Simulation summary

According to r2SCAN+rVV10, CoTa$_{2}$S$_{6}$ [Pm] has a conventional cell volume of 679.0 Å³, a number of formula units Z of 4 and a volume per atom of 18.86 Å³.
At the r2SCAN+rVV10 level, K$_{3}$Sb (tripotassium antimonide) [P6$_{3}$/mmc] shows a conventional cell volume (8 atoms) of 335.9 Å³.
At the r2SCAN level, Y2GeO5 [C2/c] shows a conventional cell volume of 904.3 Å³, a number of atoms in the cell of 64 and a volume per atom of 14.13 Å³.
According to HSE06, SrInSn [P6$_{3}$mc] has a conventional cell volume of 194.6 Å³, a number of atoms in the cell of 6 and a volume per atom of 32.43 Å³.
According to optPBE-vdW, Ca$_{3}$Y [P4/mmm] has a conventional cell volume (Z = 1) of 154.3 Å³.
At the EAM (force field) level, TaW$_{3}$Ag [Cm] shows a conventional cell volume (10 atoms) of 169.5 Å³ and a volume per atom of 16.95 Å³.
According to r2SCAN+U, Mg2Pd3Ti2O12 [P-1] has a conventional cell volume (Z = 1) of 210.5 Å³.
At the PBE+D3(BJ) level, GeC$_{7}$ [P$\bar{6}$m2] shows a conventional cell volume (8 atoms) of 86.99 Å³.
At the PBE level, SrNiOTe [Cmcm] shows a conventional cell volume (16 atoms) of 369.2 Å³.
According to PBE+U, Eu$_{2}$Nd$_{3}$Hg$_{3}$ [P6$_{3}$/mcm] has a conventional cell volume (16 atoms) of 514.6 Å³.
At the PBE level, ordered Sn$_{0.5}$Ge$_{0.5}$S [R$\bar{3}$m] shows a conventional cell volume (hexagonal axes, 12 atoms) of 268.4 Å³.
At the r2SCAN level, Ni$_{5}$Ir$_{4}$ [I4/mmm] shows a conventional cell volume (Z = 2) of 222.1 Å³.